First-principles data

compound & symmetry & method & remark & net magnetic moment [μB/formula unit] \\
\hline
monoclinic WSi$_2$O$_7$ & P2, #3 & r²SCAN+rVV10 & - & 0.00 \\
hexagonal DySc$_2$Ta$_3$N$_6$ & P6$_3$/mcm, #193 & r²SCAN & 4f moments left out & 0.00 \\
scheelite-type BaMoO$_4$ & - & r²SCAN+U & - & 0.00 \\
rhombohedral Mn$_3$IrN & R-3m, #166 & PBE & not the ground state & 8.97 \\
SrCa3Si2O8 & P-3m1 & r²SCAN & - & 0.00 \\
rhombohedral Os$_4$Te$_3$Se$_2$S$_3$ & R3, #146 & r²SCAN+rVV10 & - & 0.00 \\
rhombohedral Sc$_2$(CN$_2$)$_3$ & R-3c, #167 & r²SCAN+rVV10 & - & 0.00 \\
monoclinic UOI & C2/m, #12 & r²SCAN+rVV10 & - & 0.00 \\
Sc3In2Ga & P4/mmm & r²SCAN & the magnetic order is undecided & 0.00 \\
tetragonal CaTiSb & P4/nmm, #129 & r²SCAN & - & 0.00 \\
cubic MoCo$_2$Al & Fm-3m, #225 & PBEsol & - & 2.48 \\
Ni3Fe & Pmmn & BLYP & - & 4.53 \\